First-principles data

Q: What does r²SCAN give for VCr₃ in Immm, orthorhombic?
A: The net moment per formula unit is 0.00 μB.

Q: What does rev-vdW-DF2 give for ZrVI₆ in P3̄1m, trigonal (remark: other calculations of this phase find no net moment)?
A: The net moment per formula unit is 2.78 μB.

Q: What does r²SCAN give for In₁₅SnO₂₄ in R3̄, rhombohedral?
A: The net moment per formula unit is 0.00 μB.

Q: What does r²SCAN give for Y₈As₄S₃ in C2/m, monoclinic?
A: The net moment per formula unit is 0.00 μB.

Task: estimate the GGA-PBEsol result for Tm6In2B in Fm-3m (remark: 4f moments left out).
Answer: net moment per formula unit 0.00 μB

Task: estimate the optB88-vdW result for Co₄PtCu in Pmm2, orthorhombic (remark: another spin order may be lower).
Answer: net moment per formula unit 6.81 μB

Task: estimate the r²SCAN result for KAl₁₁O₁₆F₂ in R3̄m, rhombohedral.
Answer: net moment per formula unit 0.00 μB

Q: What does r²SCANh give for smirnite (Bi₂O₂(TeO₃))?
A: The net moment per formula unit is 0.00 μB.

Task: estimate the r²SCAN result for Nb₇Pd₄Pt₁₂Au₄ in Cm, monoclinic.
Answer: net moment per formula unit 0.00 μB

Task: estimate the r²SCAN+rVV10 result for NbZn₂Ga in P4/mmm, tetragonal.
Answer: net moment per formula unit 0.00 μB

Task: estimate the GGA-PBEsol result for Pd₆FeCoAg₄ in I4/mmm, tetragonal (remark: not the ground state).
Answer: net moment per formula unit 6.09 μB

Task: estimate the r²SCAN+rVV10 result for Cu₂In₂TeS₃ in C2, monoclinic.
Answer: net moment per formula unit 0.00 μB

Q: What does r²SCAN give for NaRhGeO₄ in P4₁22, tetragonal?
A: The net moment per formula unit is 0.00 μB.

Q: What does PBEsol+SOC give for IrMn2Al3 in P4/mmm (remark: another spin order may be lower)?
A: The net moment per formula unit is 3.50 μB.

Task: estimate the r²SCAN+rVV10 result for NaBe₄P₃ in P4/mmm, tetragonal.
Answer: net moment per formula unit 0.00 μB

Task: estimate the SOGGA result for W₃Fe in R3̄m, rhombohedral.
Answer: net moment per formula unit 0.00 μB

Q: What does r²SCAN give for Sc2Zn3Si in Pmc21?
A: The net moment per formula unit is 0.00 μB.

Task: estimate the r²SCAN+U result for β′-MoO₃.
Answer: net moment per formula unit 0.00 μB

Task: estimate the HSE result for HfFeHg₄ in F4̄3m, cubic (remark: another spin order may be lower).
Answer: net moment per formula unit 1.92 μB

Task: estimate the r²SCAN result for Hf₇TiO₁₆ in P1, triclinic.
Answer: net moment per formula unit 0.00 μB

Task: estimate the GGA-PBEsol result for Ta₃Fe₃BiSb₂ in P3m1, trigonal.
Answer: net moment per formula unit 0.00 μB

Q: What does r²SCAN give for CsBe2I5 in P31m?
A: The net moment per formula unit is 0.00 μB.

Q: What does r²SCAN+rVV10 give for Eu₂OI₂ in P3̄m1, trigonal?
A: The net moment per formula unit is 14.0 μB.

Task: estimate the r²SCAN result for Ti₄Au₅C₃ in Pmmn, orthorhombic.
Answer: net moment per formula unit 0.00 μB